Simulation summary

CdSnS$_{2}$ in No. 38 was studied in rVV10, where its volume of the unit cell (8 atoms) equals 191.6 Å³.
HfGeZrTiO$_{8}$ in No. 6 was studied in GGA-PBEsol, where its volume of the unit cell equals 135.2 Å³ and its number of formula units Z equals 1.